| crystal | symmetry | theory | cell volume (hexagonal axes, 27 atoms) [Å³] |
|---|---|---|---|
| Be2 C4 Si1 W2 | R3̄m, No. 166 | DFT-HSE06 | 228.4 |